Formula	Space group	System	Theory	Remark	Result
Cs2NaTlF6	Fm-3m	p-type transport	r²SCAN+SOC	The holes are so heavy that they may hop rather than move in bands, which the calculation assumes	900 K Seebeck coefficient when doped to 1e+18 carriers per cubic centimeter 917 μV K⁻¹; 900 K Seebeck coefficient when doped to 1e+19 carriers per cubic centimeter 719 μV K⁻¹; 900 K Seebeck coefficient when doped to 1e+20 carriers per cubic centimeter 520 μV K⁻¹; 900 K Seebeck coefficient when doped to 1e+21 carriers per cubic centimeter 320 μV K⁻¹
K3Y(BO3)2	Pnnm	p-type transport	HSE06+SOC	-	maximum PF/τ at 300 K 7.8 ×10¹⁰ W/(m K² s); maximum PF/τ at 600 K 18 ×10¹⁰ W/(m K² s); maximum PF/τ at 900 K 23 ×10¹⁰ W/(m K² s)
HoRhSn	P-62m	-	r2SCAN meta-GGA	-	reflectance at 450 nm 47 %; reflectance at 550 nm 48 %; reflectance at 633 nm 45 %; reflectance at 650 nm 45 %
CaYPTe	R3m	-	r2SCAN meta-GGA	-	directionally averaged hole effective mass (harmonic mean) 0.283 m₀; Voigt–Reuss–Hill shear modulus 40.80 GPa; E_VRH 99.49 GPa; elastic stiffness constant C11 114.6 GPa; elastic stiffness constant C12 29.72 GPa
ammonium aluminium carbonate hydroxide	Pnma	mobile electrons	r²SCAN+SOC	-	300 K Seebeck coefficient when doped to 1e+18 carriers per cubic centimeter -435 μV K⁻¹; 300 K Seebeck coefficient when doped to 1e+19 carriers per cubic centimeter -242 μV K⁻¹; 300 K Seebeck coefficient when doped to 1e+20 carriers per cubic centimeter -88 μV K⁻¹; 300 K Seebeck coefficient when doped to 1e+21 carriers per cubic centimeter -37 μV K⁻¹
Sc4V2O9	P-3c1	-	HSE06 hybrid DFT	-	calculated direct band gap 2.95 eV; calculated density 4.24 g/cm3; formation energy with respect to competing phases 48 meV atom⁻¹
Pd2SbTe	P-6m2	-	r2SCAN meta-GGA	-	reflectance at 450 nm 62 %; reflectance at 550 nm 65 %; reflectance at 633 nm 70 %; reflectance at 650 nm 70 %
CuMg30VO32	P4/mmm	-	r²SCAN+U	-	μ0M 0.039 T; P(EF) 100 %
MgCoGa	Pmmm	-	r2SCAN meta-GGA	-	plasmonic figure of merit −ε′/ε″ at 633 nm 0.19; solar absorptivity of the opaque material 43 %; fraction of daylight transmitted by a 10-nm-thick film 28 %; width of the hyperbolic region 0.00 eV; average interband ε₂ between 800 and 2500 nm 36
Sr3Ga2O6	I4/mmm	mobile electrons	r²SCAN+SOC	-	600 K Seebeck coefficient when doped to 1e+18 carriers per cubic centimeter -483 μV K⁻¹; 600 K Seebeck coefficient when doped to 1e+19 carriers per cubic centimeter -289 μV K⁻¹; 600 K Seebeck coefficient when doped to 1e+20 carriers per cubic centimeter -122 μV K⁻¹
PbTiTeO6	P-31c	-	r2SCAN meta-GGA	-	CBM effective mass 0.74 m₀
Ag2Ga7	P-31m	-	r2SCAN meta-GGA	-	intraband plasma frequency 8.35 eV; rms Fermi velocity ⟨v_F²⟩^(1/2) 11.4 ×10⁵ m/s; ρλ 8.61 ×10⁻¹⁶ Ω m²; lowest plasma frequency ωp 7.52 eV; highest plasma frequency ωp in any direction 8.74 eV; best-axis ρλ 8.09 ×10⁻¹⁶ Ω m²
Cd2OS	Cm	-	HSE06+SOC	-	intrinsic σ/τ along the most conductive axis at 900 K 0.0067 ×10¹⁸ per Ω m s; intrinsic conductivity per relaxation time σ/τ at 900 K along the second most conductive axis 0.0051 ×10¹⁸ per Ω m s; smallest eigenvalue of the σ/τ tensor at zero doping and 900 K 0.0048 ×10¹⁸ per Ω m s
PtIn6Ga2O8	Fm-3m	-	HSE06+SOC	-	intrinsic S at 900 K -731 μV K⁻¹
K2AgF3	Immm	-	r²SCAN+SOC	-	valence-band spin splitting 0.00 meV; coefficient α of the SOC-induced valence-band spin splitting 0.00 eV Å; conduction-electron spin splitting 0.00 meV; spin-splitting coefficient α for conduction electrons 0.00 eV Å
Mg8NiRh2	C2/m	-	r2SCAN meta-GGA	-	cell volume per atom 17 Å^3/atom